DFT results

| Crystal | Space group | Functional | Result |
|---|---|---|---|
| Li4O6PbRh | C2, No. 5 | DFT-HSE06 | calculated smallest direct band-gap energy E_g,dir 1.59 eV |
| Al8B4C3 | R-3c, No. 167 | DFT-HSE06 | calculated smallest direct band-gap energy E_g,dir 1.56 eV |
| CrK2ScSe4 | P2/m, No. 10 | DFT-HSE06 | calculated smallest direct band-gap energy E_g,dir 1.90 eV |
| AsCaO20Si3Y7 | P1, No. 1 | DFT-HSE06 | calculated smallest direct band-gap energy E_g,dir 5.94 eV; calculated E_g^SOC 5.94 eV |
| Cu3Co3Te2O16 | P1 | DFT-HSE06 | calculated smallest direct band-gap energy E_g,dir 1.52 eV; calculated E_g^SOC 1.45 eV |
| Ba2IrO6Sc | Fm-3m, No. 225 | DFT-HSE06 | calculated smallest direct band-gap energy E_g,dir 1.12 eV |
| CsI6Rb2Sc | R3, No. 146 | r²SCAN+rVV10 | calculated smallest direct band-gap energy E_g,dir 2.98 eV; calculated E_g^SOC 2.72 eV |
| F3KOV | Pnma, No. 62 | DFT-HSE06 | calculated smallest direct band-gap energy E_g,dir 4.37 eV |